compound	symmetry	system	method	result
RbCeSe2	R-3m	(10-11) surface, ending in half a plane of Rb over Se	r²SCAN+rVV10	outer atoms move out from slab middle (Rb) 0.06 Å
MnAu8Zn5	I-4	-	DFT-r2SCAN	magnetic moment 0.00 μB per atom
YPd2B2C	I4/mmm	-	DFT-r2SCAN	rms displacement at 298 K (Y, c) 0.095 Å; rms displacement at 298 K (Y, perpendicular to c) 0.080 Å; rms displacement at 298 K (Pd, c) 0.093 Å; rms displacement at 298 K (Pd, perpendicular to c) 0.067 Å; rms displacement at 298 K (B, c) 0.098 Å; rms displacement at 298 K (B, perpendicular to c) 0.091 Å
Ca10MgCd	I4/mmm	-	DFT-r2SCAN	density 1.927 g/cm³; mean distance to the nearest neighbour 3.643 Å; lattice constant a 5.599 Å; lattice constant c 29.55 Å; mean distance from Mg to its 8 nearest neighbours 3.364 Å; mean distance from Cd to its 8 nearest neighbours 3.364 Å